Calculated properties

Crystal; Symmetry; Functional; max. AM spin splitting [eV]; Average AM spin splitting [eV]; Stabilization energy of the best altermagnetic state over the best non-altermagnetic state [meV per magnetic atom]
FeCrS3; R3c; r2SCAN meta-GGA; 0.24; 0.041; 62.7
tungsten oxytrichloride (WOCl3); C2; r²SCAN+U+rVV10; 0.24; 0.073; 0.0
Ca2ScRuO6; P21/c; r2SCAN meta-GGA; 0.09; 0.021; 1.0
ZnMnFeF6; P42nm; r²SCAN+U; 0.36; 0.064; 0.9
Co2ZnCs2S4; P42/nnm; r2SCAN meta-GGA; 0.35; 0.057; 0.0